First-principles data

Formula & Space group & System & Theory & Remark & Result \\
\hline
monoclinic zirconium fluoride ZrF$_{4}$ & P2$_{1}$/c & O on the F site (O$_{\mathrm{F}}$), 4e site (0.01, 0.04, 0.71) & HSE06 & - & transition level ε(2+/1+) measured from the VBM 0.91 eV; transition level ε(2+/1+) measured down from the CBM 6.93 eV; transition level ε(1+/0) measured from the VBM 2.04 eV; transition level ε(1+/0) measured down from the CBM 5.80 eV; transition level ε(0/1-) measured from the VBM 3.57 eV; transition level ε(0/1-) measured down from the CBM 4.27 eV \\
monoclinic Ag$_{2}$SeO$_{3}$ & P2$_{1}$/c & O vacancy defect (v$_{\mathrm{O}}$), 4e site (0.31, 0.22, 0.81) & DD-RSH-CAM & further charges may be stable; From another starting structure this defect rearranged the whole cell, so a lower form exists, its energies are upper limits, and its levels may be wrong & transition level ε(2+/1+) measured from the VBM 1.93 eV; transition level ε(2+/1+) measured down from the CBM 2.67 eV; transition level ε(1+/0) measured from the VBM 2.45 eV; transition level ε(1+/0) measured down from the CBM 2.15 eV \\
rhombohedral cesium magnesium hydride CsMgH$_{3}$ & R$\bar{3}$m & Cu on the Mg site (Cu$_{\mathrm{Mg}}$), 6c site (0, 0, 0.38) & DD-RSH-CAM & further charges may be stable & transition level ε(3+/2+) measured from the VBM 0.76 eV; transition level ε(3+/2+) measured down from the CBM 4.25 eV; transition level ε(2+/1+) measured from the VBM 1.80 eV; transition level ε(2+/1+) measured down from the CBM 3.21 eV; transition level ε(1+/0) measured from the VBM 2.74 eV; transition level ε(1+/0) measured down from the CBM 2.27 eV \\
cubic IrSbTe & P2$_{1}$3 & Te vacancy defect (v$_{\mathrm{Te}}$) & r2SCAN with HSE06 band edges & further charges may be stable & transition level ε(2+/1+) measured from the VBM 0.44 eV; transition level ε(2+/1+) measured down from the CBM 0.82 eV; transition level ε(1+/0) measured from the VBM 0.55 eV; transition level ε(1+/0) measured down from the CBM 0.71 eV \\
β-Si$_{3}$N$_{4}$ & P6$_{3}$/m & O at an interstitial site (O$_{\mathrm{i}}$) & r2SCAN & - & transition level ε(1+/0) measured from the VBM -0.55 eV \\
monoclinic Mg$_{3}$TeSe$_{2}$ & Cc & native Te interstitial (Te$_{\mathrm{i}}$) & HSE06 & - & transition level ε(2+/0) measured from the VBM 1.02 eV; transition level ε(2+/0) measured down from the CBM 2.23 eV; transition level ε(0/2-) measured from the VBM 2.90 eV; transition level ε(0/2-) measured down from the CBM 0.34 eV \\
cubic indium gallium phosphide In$_{3}$GaP$_{4}$ & P$\bar{4}$3m & Ga vacancy defect (v$_{\mathrm{Ga}}$) & HSE06 & - & transition level ε(3+/1+) measured from the VBM 0.36 eV; transition level ε(3+/1+) measured down from the CBM 1.21 eV; transition level ε(1+/3-) measured from the VBM 1.12 eV; transition level ε(1+/3-) measured down from the CBM 0.45 eV \\
Sr2ZnO3 & Pnma & interstitial H & DD-RSH-CAM & - & transition level ε(1+/1-) measured from the VBM 4.51 eV; transition level ε(1+/1-) measured down from the CBM 1.27 eV \\
monoclinic Dy$_{2}$OS$_{2}$ & P2$_{1}$/c & S vacancy defect (v$_{\mathrm{S}}$), 4e site (0.42, 0.22, 0.47) & r2SCAN with HSE06 band edges & further charges may be stable; 4f levels left out & transition level ε(2+/1+) measured from the VBM 2.12 eV; transition level ε(2+/1+) measured down from the CBM 1.42 eV; transition level ε(1+/0) measured from the VBM 2.75 eV; transition level ε(1+/0) measured down from the CBM 0.79 eV \\
orthorhombic Hf$_{3}$O$_{3}$N$_{2}$ & Cmcm & O vacancy defect (v$_{\mathrm{O}}$), site (0, 0.04, 0.12), multiplicity 8, Wyckoff letter f & HSE06 & further charges may be stable & transition level ε(2+/1+) measured from the VBM 2.29 eV; transition level ε(2+/1+) measured down from the CBM 2.29 eV; transition level ε(1+/0) measured from the VBM 2.88 eV; transition level ε(1+/0) measured down from the CBM 1.70 eV; transition level ε(0/1-) measured from the VBM 4.35 eV; transition level ε(0/1-) measured down from the CBM 0.23 eV \\
periclase (MgO) & - & defect pair of Sc on the Mg site and Na on the Mg site (Sc$_{\mathrm{Mg}}$–Na$_{\mathrm{Mg}}$) & PBE0 & at or just beyond a band edge in HSE06 & transition level ε(0/1-) measured from the VBM 7.04 eV; transition level ε(0/1-) measured down from the CBM 0.23 eV \\
CdZn2S3 & Cc & interstitial S & r2SCAN with HSE06 band edges & - & transition level ε(1+/0) measured from the VBM 0.63 eV; transition level ε(1+/0) measured down from the CBM 2.19 eV \\